hybrid DFT (HSE06) predicts that ordered LiMgIn₀.₅Ga₀.₅O₃ (space group C2, No. 5) has a cell length a of 5.146 Å, a lattice parameter b of 9.068 Å, a lattice parameter c of 5.133 Å, a crystal density of 4.999 g/cm³, an avg. NN distance rNN of 2.046 Å and a conventional-cell β of 107.9 degrees.
r²SCAN with HSE06 band edges predicts that a lanthanum substitutional on barium (LaBa) in Ba2 F4 O3 W1 (space group Cc, No. 9) (4a position with (x, y, z) = (0, 0.12, 0)) (remark: further charges may be stable) has a free-to-bound emission linewidth at 300 K (hole capture in charge state 0) of 0.72 eV.
r²SCAN+rVV10 with HSE06 band edges predicts that a bismuth antisite on the nitrogen site (BiN) in cubic antiperovskite Sr₃BiN has a no. of unpaired electrons for defect charge +1 of 1 and a no. of unpaired electrons for defect charge 0 of 0.00.
SevenNet-0 (machine-learned potential) gives Cu3 Ti1 (space group Pm3̄m, No. 221) a lowest optical-branch frequency at the BZ center (negative for an imaginary mode) of 146.7 cm-1.
r²SCAN+rVV10 gives Np1 Pu1 Rb2 S4 (space group P2/m, No. 10) an effective mass of electrons along the crystallographic b axis of 3.4 mₑ and an electron effective mass in a direction tilted 6 degrees from the a axis of 21 mₑ.
DFT (r2SCAN) gives Ba2 Ir1 Lu1 O6 (space group Fm3̄m, No. 225) a N(EF) including spin-orbit coupling of 0.27 per eV per atom.
DFT (r2SCAN) gives Cu at infinite dilution in Pd3 S1 (space group Cmcm, No. 63) (remark: it replaces Pd) a dissolution enthalpy under solute-saturated conditions of 0.32 eV and a ΔV on adding the solute of -2.3 Å³ per solute atom.
r²SCAN with HSE06 band edges predicts that the HfIr₃/Ge(110) metal-semiconductor junction (remark: this method failed its lab check) has an n-SBH of 0.49 eV and a p-SBH of 0.16 eV.